First-principles data

Hf3Pd12Al in P4/mmm; r²SCAN; C_abs/V of a small sphere in water (400–700 nm): 7.9 μm²/μm³; C_abs/V of a small sphere in water (700–1350 nm): 2.1 μm²/μm³
SmNi2Si2 in I4/mmm; r²SCAN; C_abs/V of a small sphere in water (400–700 nm): 21 μm²/μm³; C_abs/V of a small sphere in water (700–1350 nm): 8.0 μm²/μm³
LaScGa4 in P6/mmm; r²SCAN; C_abs/V of a small sphere in water (400–700 nm): 14 μm²/μm³; C_abs/V of a small sphere in water (700–1350 nm): 4.4 μm²/μm³
La6SnSb in P4/mmm; r²SCAN; C_abs/V of a small sphere in water (400–700 nm): 20 μm²/μm³; C_abs/V of a small sphere in water (700–1350 nm): 4.9 μm²/μm³
La2MgPd in P4/mmm; r²SCAN; C_abs/V of a small sphere in water (400–700 nm): 21 μm²/μm³; C_abs/V of a small sphere in water (700–1350 nm): 6.8 μm²/μm³
NbCr2B4 in Immm; r²SCAN; C_abs/V of a small sphere in water (400–700 nm): 14 μm²/μm³; C_abs/V of a small sphere in water (700–1350 nm): 4.3 μm²/μm³
ScCr2B2 in I4/mmm; r²SCAN; C_abs/V of a small sphere in water (400–700 nm): 9.5 μm²/μm³; C_abs/V of a small sphere in water (700–1350 nm): 4.0 μm²/μm³
V3Au2 in I4/mmm; r²SCAN; C_abs/V of a small sphere in water (400–700 nm): 11 μm²/μm³; C_abs/V of a small sphere in water (700–1350 nm): 4.0 μm²/μm³
Ba2RhZn in P21/m; r²SCAN; C_abs/V of a small sphere in water (400–700 nm): 19 μm²/μm³; C_abs/V of a small sphere in water (700–1350 nm): 7.6 μm²/μm³
ZrTiC2 in R-3m; r²SCAN; C_abs/V of a small sphere in water (400–700 nm): 13 μm²/μm³; C_abs/V of a small sphere in water (700–1350 nm): 6.2 μm²/μm³
Y4Rh2Ir in R-3m; r²SCAN; C_abs/V of a small sphere in water (400–700 nm): 21 μm²/μm³; C_abs/V of a small sphere in water (700–1350 nm): 5.2 μm²/μm³
SrScHfPt2 in I-4m2; r²SCAN; C_abs/V of a small sphere in water (400–700 nm): 20 μm²/μm³; C_abs/V of a small sphere in water (700–1350 nm): 8.5 μm²/μm³
CaLaPdAu in Amm2; r²SCAN; C_abs/V of a small sphere in water (400–700 nm): 23 μm²/μm³; C_abs/V of a small sphere in water (700–1350 nm): 8.6 μm²/μm³
ScV2Al4 in I4/mmm; r²SCAN; C_abs/V of a small sphere in water (400–700 nm): 14 μm²/μm³; C_abs/V of a small sphere in water (700–1350 nm): 3.9 μm²/μm³
Zr6O in P-31c; r²SCAN; C_abs/V of a small sphere in water (400–700 nm): 13 μm²/μm³; C_abs/V of a small sphere in water (700–1350 nm): 3.8 μm²/μm³
FeRh4Zn2In in P4/mmm; r²SCAN; C_abs/V of a small sphere in water (400–700 nm): 13 μm²/μm³; C_abs/V of a small sphere in water (700–1350 nm): 5.0 μm²/μm³
SnSbTe4 in C2/m; r2SCAN+rVV10; C_abs/V of a small sphere in water (400–700 nm): 14 μm²/μm³; C_abs/V of a small sphere in water (700–1350 nm): 3.4 μm²/μm³
CrCo5Al4 in P4/mmm; r²SCAN; C_abs/V of a small sphere in water (400–700 nm): 12 μm²/μm³; C_abs/V of a small sphere in water (700–1350 nm): 5.5 μm²/μm³
MgCoRu2C in P4/mmm; r²SCAN; C_abs/V of a small sphere in water (400–700 nm): 15 μm²/μm³; C_abs/V of a small sphere in water (700–1350 nm): 5.2 μm²/μm³
Ba3Pd4Al2 in C2/m; r²SCAN; C_abs/V of a small sphere in water (400–700 nm): 27 μm²/μm³; C_abs/V of a small sphere in water (700–1350 nm): 6.1 μm²/μm³
Sc3Cu4Ga2 in P-3m1; r²SCAN; C_abs/V of a small sphere in water (400–700 nm): 17 μm²/μm³; C_abs/V of a small sphere in water (700–1350 nm): 4.3 μm²/μm³
Y2PSe in I41/amd; r²SCAN; C_abs/V of a small sphere in water (400–700 nm): 8.7 μm²/μm³; C_abs/V of a small sphere in water (700–1350 nm): 28 μm²/μm³
AgPd2Te4 in Fd-3m; r2SCAN+rVV10; C_abs/V of a small sphere in water (400–700 nm): 23 μm²/μm³; C_abs/V of a small sphere in water (700–1350 nm): 6.3 μm²/μm³
Ba3Pd4Bi2Sb2 in P-3m1; r2SCAN+rVV10; C_abs/V of a small sphere in water (400–700 nm): 29 μm²/μm³; C_abs/V of a small sphere in water (700–1350 nm): 8.2 μm²/μm³
Zr12InSn3 in P4/mmm; r²SCAN; C_abs/V of a small sphere in water (400–700 nm): 16 μm²/μm³; C_abs/V of a small sphere in water (700–1350 nm): 4.6 μm²/μm³
Ba2RhCu in R3m; r2SCAN+rVV10; C_abs/V of a small sphere in water (400–700 nm): 21 μm²/μm³; C_abs/V of a small sphere in water (700–1350 nm): 9.8 μm²/μm³
Sr2ZrIr4Ge3 in P-4m2; r²SCAN; C_abs/V of a small sphere in water (400–700 nm): 13 μm²/μm³; C_abs/V of a small sphere in water (700–1350 nm): 5.6 μm²/μm³
Nd4MgRu in F-43m; r²SCAN; C_abs/V of a small sphere in water (400–700 nm): 14 μm²/μm³; C_abs/V of a small sphere in water (700–1350 nm): 4.7 μm²/μm³
AgAu4Zn in C2/m; r²SCAN; C_abs/V of a small sphere in water (400–700 nm): 32 μm²/μm³; C_abs/V of a small sphere in water (700–1350 nm): 1.1 μm²/μm³
La2Ni3OsSi4 in P-4m2; r²SCAN; C_abs/V of a small sphere in water (400–700 nm): 17 μm²/μm³; C_abs/V of a small sphere in water (700–1350 nm): 6.2 μm²/μm³
Th2Re2Si2C in C2/m; r²SCAN; C_abs/V of a small sphere in water (400–700 nm): 9.9 μm²/μm³; C_abs/V of a small sphere in water (700–1350 nm): 3.7 μm²/μm³
Sc2GaGe2 in P4/mbm; r²SCAN; C_abs/V of a small sphere in water (400–700 nm): 11 μm²/μm³; C_abs/V of a small sphere in water (700–1350 nm): 4.6 μm²/μm³